DFT results

compound; space group; theory; remark; result
rhombohedral AlGaO₃; R-3; PET-OMat-S (machine-learned potential); -; "cell volume (hexagonal axes) 282.3 Å³; number of atoms in the cell 30"
rutile cobalt fluoride; -; DFT-PBEsol; -; "cell volume (Z = 2) 68.00 Å³; volume per atom 11.33 Å³"
orthorhombic BiN₂F₅; Immm; rev-vdW-DF2; doubtful: two programs disagree under rev-vdW-DF2; "cell volume 285.9 Å³; number of atoms in the cell 16"
tetragonal copper(II) oxide; P4₂/mmc; DFT-PBE; -; cell volume (4 atoms) 44.72 Å³
monoclinic Al₂Cu; C2/m; PET-MAD-S 1.6 (machine-learned potential); -; cell volume (Z = 4) 170.4 Å³
tetragonal FeCo₄Ga₅; P4/mmm; DFT-r2SCAN; -; "cell volume 119.0 Å³; number of formula units Z 1"
elpasolite K₂NaInF₆; -; PBE0; -; "cell volume 640.4 Å³; number of formula units Z 4"
NaSr3TaO6; R-3c; r2SCANh; -; cell volume (hexagonal axes, Z = 6) 956.3 Å³
orthorhombic CsHgI₂Br; Pbam; r2SCAN+rVV10; -; "cell volume 407.4 Å³; number of formula units Z 2"
orthorhombic TiSi₂O₆; C222; PET-OMAD-S+D3(BJ) (machine-learned potential); -; cell volume (Z = 2) 279.7 Å³
orthorhombic barium dititanate; Pmmn; DFT-PBEsol; -; "cell volume 236.8 Å³; number of formula units Z 2"
hexagonal Al₂NP; P-6m2; DFT (LDA); -; "cell volume 76.22 Å³; number of formula units Z 1; volume per atom 19.05 Å³"